formula, space group, theory, remark, result
CdCu3S3Se, Amm2, DFT (PBE), -, unit cell volume (16 atoms) 323.4 Å³
Al3MnTiHf2, "P6mm, No. 183", WC, doubtful, unit cell volume (Z = 1) 115.5 Å³
TlNi2Y4Ge4, "C2/m, No. 12", DFT (r2SCAN), -, unit cell volume 440.7 Å³; number of formula units Z 2
SrAuGa, Imm2, r2SCAN+rVV10, -, unit cell volume 280.7 Å³; number of atoms in the cell 12
GaHg2NaSe3S, "Cm, No. 8", DFT (PBEsol), -, unit cell volume 427.7 Å³; number of atoms in the cell 16; volume per atom 26.73 Å³
SnRu6Cr, "P4/mmm, No. 123", DFT (r2SCAN), -, unit cell volume 113.2 Å³; number of formula units Z 1
Zr4RhN2, I4/mmm, DFT (r2SCAN), -, unit cell volume 214.5 Å³; number of formula units Z 2; volume per atom 15.32 Å³
Bi3Pr3Li6Te4O24, "I4_132, No. 214", DFT (r2SCAN), -, unit cell volume (Z = 4) 2010 Å³
BaCaAgZn, Amm2, DFT (r2SCAN), -, unit cell volume 255.2 Å³; number of atoms in the cell 8
Mg2SrBaSiGe, "Imm2, No. 44", DFT (PBEsol), -, unit cell volume 637.0 Å³; number of formula units Z 4
Cd3Te2Se, "Cc, No. 9", r2SCAN+rVV10, -, unit cell volume (24 atoms) 777.6 Å³; volume per atom 32.40 Å³
CuVBr4, P-1, r2SCAN+U+rVV10, -, unit cell volume 299.2 Å³; number of formula units Z 2
Sm3CBr5, "P-1, No. 2", r2SCAN+rVV10, -, unit cell volume (18 atoms) 521.1 Å³
CrCo2S4, "P-42m, No. 111", r2SCAN+rVV10, doubtful, unit cell volume 135.9 Å³; number of formula units Z 1
SnNa2O3, "C2/c, No. 15", DFT (PBEsol), -, unit cell volume (Z = 4) 353.6 Å³
WSi, "P2_13, No. 198", DFT (r2SCAN), -, unit cell volume 115.0 Å³; number of formula units Z 4; volume per atom 14.37 Å³
InSc3Cd2O8, "R-3m, No. 166", DFT (r2SCAN), -, "unit cell volume (hexagonal axes, Z = 3) 556.4 Å³"
Au3Ag2Rb, "P6/mmm, No. 191", DFT (r2SCAN), -, unit cell volume 131.6 Å³; number of formula units Z 1; volume per atom 21.94 Å³
fcc Ir, "Fm-3m, No. 225", DFT (r2SCAN), -, unit cell volume (4 atoms) 57.17 Å³
double perovskite WZnBa2O6, -, r2SCAN+rVV10, -, unit cell volume 530.4 Å³; number of formula units Z 4
defect chalcopyrite Al2HgSe4, -, PBEsol+D3(BJ), -, unit cell volume (Z = 2) 337.9 Å³
NiRbPF6, "P3, No. 143", r2SCAN+rVV10, -, unit cell volume 141.9 Å³; number of atoms in the cell 9
MgGe2HfO5, "P3m1, No. 156", rVV10, -, unit cell volume 138.0 Å³; number of atoms in the cell 9
YTeBr, Pmmn, r2SCAN+D4, -, unit cell volume (6 atoms) 211.2 Å³